DFT results

formula & space group & method & result \\
\hline
NaYP2Se6 & P-1, triclinic & r2SCAN+rVV10 & EFG tensor eigenvalue V_zz for Na 0.74 ×10²¹ V/m²; electric field gradient asymmetry η at the sodium nucleus 0.62; absolute value of the nuclear quadrupole coupling constant of sodium 1.86 MHz; max. NQR freq. (Na) 0.988 MHz; EFG tensor eigenvalue V_zz for Y -3.75 ×10²¹ V/m²; electric field gradient asymmetry η at the yttrium nucleus 0.69 \\
Cs3NbOS3 & R3m, rhombohedral & r2SCAN+rVV10 & EFG tensor eigenvalue V_zz for Cs -15.5 ×10²¹ V/m²; electric field gradient asymmetry η at the cesium nucleus 0.07; absolute value of the nuclear quadrupole coupling constant of cesium 1.29 MHz; max. NQR freq. (Cs) 0.276 MHz; EFG tensor eigenvalue V_zz for Nb -0.53 ×10²¹ V/m²; electric field gradient asymmetry η at the niobium nucleus 0.00 \\
Ba2Ni2Ag & Immm, orthorhombic & DFT-r2SCAN & EFG tensor eigenvalue V_zz for Ba 6.18 ×10²¹ V/m²; electric field gradient asymmetry η at the barium nucleus 0.54; absolute value of the nuclear quadrupole coupling constant of barium 35.3 MHz; max. NQR freq. (Ba) 18.5 MHz; EFG tensor eigenvalue V_zz for Ni 4.54 ×10²¹ V/m²; electric field gradient asymmetry η at the nickel nucleus 0.68 \\
TaRhCu & Ama2, orthorhombic & DFT-r2SCAN & EFG tensor eigenvalue V_zz for Cu -0.66 ×10²¹ V/m²; electric field gradient asymmetry η at the copper nucleus 0.36; absolute value of the nuclear quadrupole coupling constant of copper 3.49 MHz; max. NQR freq. (Cu) 1.78 MHz \\
SrAgAlGe2 & I-4m2, tetragonal & DFT-r2SCAN & EFG tensor eigenvalue V_zz for Al -1.07 ×10²¹ V/m²; electric field gradient asymmetry η at the aluminum nucleus 0.00; absolute value of the nuclear quadrupole coupling constant of aluminum 3.80 MHz; max. NQR freq. (Al) 1.14 MHz; EFG tensor eigenvalue V_zz for Ge 8.69 ×10²¹ V/m²; electric field gradient asymmetry η at the germanium nucleus 0.58 \\
Ca2Ti2O5Se2 & C2/m, monoclinic & DFT-r2SCAN & EFG tensor eigenvalue V_zz for Ca 0.61 ×10²¹ V/m²; electric field gradient asymmetry η at the calcium nucleus 0.82; absolute value of the nuclear quadrupole coupling constant of calcium 0.603 MHz; max. NQR freq. (Ca) 0.120 MHz; EFG tensor eigenvalue V_zz for Ti 3.67 ×10²¹ V/m²; electric field gradient asymmetry η at the titanium nucleus 0.01 \\
FePd8Ag2 & C2/m, monoclinic & DFT-r2SCAN & EFG tensor eigenvalue V_zz for Fe 1.07 ×10²¹ V/m²; electric field gradient asymmetry η at the iron nucleus 0.87; EFG tensor eigenvalue V_zz for Ag -0.99 ×10²¹ V/m²; electric field gradient asymmetry η at the silver nucleus 0.35 \\
YFe & P6_3/mmc, hexagonal & r2SCAN+rVV10 & EFG tensor eigenvalue V_zz for Y -0.35 ×10²¹ V/m²; electric field gradient asymmetry η at the yttrium nucleus 0.00 \\
Sc3Zn & P6_3/mmc, hexagonal & DFT-r2SCAN & EFG tensor eigenvalue V_zz for Sc 0.56 ×10²¹ V/m²; electric field gradient asymmetry η at the scandium nucleus 0.81; absolute value of the nuclear quadrupole coupling constant of scandium 2.96 MHz; max. NQR freq. (Sc) 0.589 MHz; EFG tensor eigenvalue V_zz for Zn 0.09 ×10²¹ V/m²; electric field gradient asymmetry η at the zinc nucleus 0.97 \\
Zr4FeZn & P4/mcc & DFT-r2SCAN & EFG tensor eigenvalue V_zz for Zr 6.68 ×10²¹ V/m²; electric field gradient asymmetry η at the zirconium nucleus 0.76; absolute value of the nuclear quadrupole coupling constant of zirconium 28.4 MHz; max. NQR freq. (Zr) 7.82 MHz; EFG tensor eigenvalue V_zz for Fe -3.20 ×10²¹ V/m²; electric field gradient asymmetry η at the iron nucleus 0.00 \\
ZrTiBr4 & Cm, monoclinic & r2SCAN+U+rVV10 & EFG tensor eigenvalue V_zz for Zr 2.91 ×10²¹ V/m²; electric field gradient asymmetry η at the zirconium nucleus 0.52; absolute value of the nuclear quadrupole coupling constant of zirconium 12.4 MHz; max. NQR freq. (Zr) 3.54 MHz; EFG tensor eigenvalue V_zz for Ti 3.03 ×10²¹ V/m²; electric field gradient asymmetry η at the titanium nucleus 0.06 \\
K2LaAcO4 & P2/m & DFT-r2SCAN & EFG tensor eigenvalue V_zz for La 17.0 ×10²¹ V/m²; electric field gradient asymmetry η at the lanthanum nucleus 0.13; absolute value of the nuclear quadrupole coupling constant of lanthanum 84.6 MHz; max. NQR freq. (La) 18.1 MHz; EFG tensor eigenvalue V_zz for Ac 45.7 ×10²¹ V/m²; electric field gradient asymmetry η at the actinium nucleus 0.23 \\